Calculated properties

crystal  space group  method  remark  result
Mg₂Sn₄CN  P3̄m1, trigonal  PBEsol  -  unit cell volume 152.3 Å³; number of formula units Z 1
Pt₄GeHf  P6̄m2, hexagonal  PET-MAD-S 1.6 (machine-learned potential)  -  unit cell volume 97.69 Å³; number of formula units Z 1
Ag4OBrI  I4mm  HSE06  -  unit cell volume 306.9 Å³; number of formula units Z 2
Pb₂CdTeSe₂  C2, monoclinic  PBEsol  doubtful: it relaxed to a cell whose proportions differ from the given one's by over 8%  unit cell volume (12 atoms) 337.6 Å³